Computed values

1. MgAl2Te4 (R-3m): r²SCAN splitting between the top two valence bands at the VBM 0.24 eV, smallest vertical gap to the next band up among states near the conduction band edge 0.36 eV, minimum splitting between the top two valence bands near the VBM 0.00 eV, electron effective mass averaged in the layer plane from r2SCAN 0.19 m₀
2. ordered Cs₁.₅Na₀.₅Br (#164): r²SCAN+rVV10 magnetic moment 0.00 Bohr magnetons per atom
3. LiReN2 (P63/mmc): r²SCAN magnetic moment 0.00 Bohr magnetons per atom
4. LuNb₂AlC₂ (lutetium niobium aluminum carbide) (#194): r²SCAN planar-surface αs 48 %, plasmonic figure of merit −ε′/ε″ at 633 nm 0.00, reflectance (633 nm) 53 %, variation of reflectance R with polarisation at 633 nm 3 points, intermediate-to-maximum principal plasma frequency ratio 1